First-principles data

Crystal; Symmetry; Method; Result
orthorhombic LaRh5As2; Immm; r2SCAN meta-GGA; unit cell volume (Z = 2) 267.7 Å³
Ti3SnO8; P2; rigid-ion Morse (force field); "volume of the conventional unit cell 129.1 Å³; number of formula units Z 1; volume per atom 10.76 Å³"
rhombohedral Mo2RuNiSi2; R3m; r2SCAN meta-GGA; "volume of the unit cell (hexagonal axes) 275.6 Å³; number of atoms in the cell 18; volume per atom 15.31 Å³"
Fe3Co2Ni; P2/m; MEAM (force field); "unit cell volume 139.1 Å³; number of formula units Z 2; volume per atom 11.59 Å³"
C15 GdNi2; -; BEEF-vdW; "volume of the conventional unit cell 384.0 Å³; number of formula units Z 8; volume per atom 16.00 Å³"
tetragonal ScAlN2; P-4m2; DFT (PBEsol); "cell volume 49.22 Å³; number of atoms in the cell 4"
trigonal In4P2AsSb; P3m1; GFN1-xTB (tight binding); "volume of the unit cell 229.1 Å³; number of atoms in the cell 8"
monoclinic Lu4Co2Sn5; C2/m; DFT (PBEsol); "unit cell volume 473.8 Å³; number of atoms in the cell 22"
B2 ScCu; Pm-3m; DFT (PBE); volume of the unit cell (2 atoms) 34.62 Å³
trigonal RbSnSiH; P3m1; HSE06 hybrid DFT; "unit-cell volume 104.4 Å³; number of atoms in the cell 4; volume per atom 26.09 Å³"
orthorhombic ScMoN2; Pmm2; PET-MAD-S 1.6 (machine-learned potential); "cell volume 42.44 Å³; number of atoms in the cell 4"
monoclinic Mg4HgO5; C2/m; r2SCAN+rVV10; "volume of the conventional unit cell 211.4 Å³; number of formula units Z 2; volume per atom 10.57 Å³"